| Formula | Symmetry | Functional | Result |
|---|---|---|---|
| Ba$_2$AlO$_3$Br | P4/nmm, tetragonal | PBEsol | conventional cell volume (Z = 2) 252.3 Å³ |
| CuSnBi | I4mm, tetragonal | LDA | conventional cell volume 131.9 Å³; number of atoms in the cell 6; volume per atom 21.98 Å³ |
| Cu$_3$BiS$_4$ | I$\bar{4}$2m, tetragonal | PBEsol | conventional cell volume 314.5 Å³; number of formula units Z 2 |
| monazite-type NdVO$_4$ | - | r2SCAN | conventional cell volume (Z = 4) 320.9 Å³ |
| Hg3As2Se6 | I-43m | r2SCAN+rVV10 | conventional cell volume (Z = 4) 1324 Å³ |
| YScO$_3$ | P6$_3$/mmc, hexagonal | SCAN+rVV10 | conventional cell volume (10 atoms) 134.4 Å³ |
| wadsleyite (Mg$_2$SiO$_4$) | - | rigid-ion Morse (force field) | conventional cell volume 553.3 Å³; number of formula units Z 8 |
| Ba$_2$PbThO$_6$ | Fm$\bar{3}$m, cubic | r2SCAN | conventional cell volume (40 atoms) 692.0 Å³ |